First-principles data

C2HfZr2 (C2/c, No. 15), (10-1) face by r2SCAN meta-GGA -> E_vac − E_F 3.23 eV
Ni3GaTe2, sheet, two layers, parallel, Te over Te by HSE06+D3(BJ) -> E_vac − E_F 4.51 eV
Ti3P (P42/n), (310) surface by r2SCAN meta-GGA -> E_vac − E_F 3.63 eV
LaPt (Fm-3m, No. 225), (110) face, 4.2 Å film by r2SCAN+SOC -> E_vac − E_F 3.21 eV
C4Hf4Zr (P-1, No. 2), (103) face by r2SCAN meta-GGA -> E_vac − E_F 3.48 eV
NiAs-type SeTi, (20-21) face by r2SCAN+D4 -> E_vac − E_F 3.63 eV
O2Sc5 (C2/c, No. 15), (301) face, top layer O2Sc5, then O2Sc5 by r2SCAN meta-GGA -> E_vac − E_F 3.10 eV
La5Ag4Zn (P4/mmm), (100) surface, ending in 2 Ag (out of Ag4Zn) over 5 La by r2SCAN meta-GGA -> E_vac − E_F 3.42 eV
WCrB (Immm), (100) surface, 6.1 Å film by HSE06 hybrid DFT -> E_vac − E_F 4.29 eV
Hf5N2 (C2/c), (301) surface, ending in Hf5N2 over Hf5N2 by r2SCAN meta-GGA -> E_vac − E_F 3.21 eV
Ge4IrLa2Rh3 (P-4m2, No. 115), (001) face, top layer La, then Ge by r2SCAN meta-GGA -> E_vac − E_F 2.35 eV
Mg3ZnIn2 (P4/mmm), (100) surface, ending in half a plane of ZnIn2 over 3 Mg by r2SCAN meta-GGA -> E_vac − E_F 3.97 eV
Zr5In2C3 (R-3m), (0001) surface, ending in Zr over C by r2SCAN meta-GGA -> E_vac − E_F 4.50 eV
AlHfNiPd (P-3m1, No. 164), (11-20) face, 10.4 Å film by r2SCAN+rVV10 -> E_vac − E_F 4.49 eV
BaZn (Pm-3m, No. 221), (321) face by r2SCAN meta-GGA -> E_vac − E_F 2.23 eV
Ni2CuSi (I4/mmm), (100) surface, no spin by r2SCAN meta-GGA -> E_vac − E_F 4.92 eV